DFT results

Formula; Symmetry; Theory; Result
FePd4Co2Pt2; C2/m, no. 12; EAM (force field); cell volume V (Z = 2) 245.6 Å³
NiIr2; Immm, no. 71; PET-OMat-S (machine-learned potential); unit cell volume (Z = 2) 80.13 Å³
GaGe2As; I-42d, no. 122; r²SCAN+rVV10; "cell volume 366.7 Å³; number of atoms in the cell 16; volume per atom 22.92 Å³"
A15 trivanadium silicide; Pm-3n, no. 223; DFT-r2SCAN; "unit-cell volume 102.7 Å³; number of formula units Z 2"
Heusler Ru2MnGa; Fm-3m; DFT-r2SCAN; "volume of the conventional unit cell 211.5 Å³; number of atoms in the cell 16"
BaAlSiH; P3m1, no. 156; DFT-PBEsol; unit cell volume (Z = 1) 82.00 Å³
Nb2PdTe5; C2/m; r²SCAN+rVV10; unit cell volume (Z = 4) 821.1 Å³
Cd3Hg3S4Se2; P1, no. 1; DFT-PBEsol; "unit-cell volume 314.3 Å³; number of formula units Z 1"
MgZnS2; R3m, no. 160; DFT-PBEsol; "unit cell volume (hexagonal axes) 249.5 Å³; number of atoms in the cell 12"
Pb3Mo2F12; P-6, no. 174; DFT-PBEsol; "unit-cell volume 312.5 Å³; number of atoms in the cell 17"
SnP2Se3S3; R3, no. 146; HSE06+D3; "unit-cell volume (hexagonal axes) 623.2 Å³; number of formula units Z 3"
W3Mo5; Im-3m, no. 229; DFT (LDA); "volume of the conventional unit cell 242.0 Å³; number of formula units Z 2"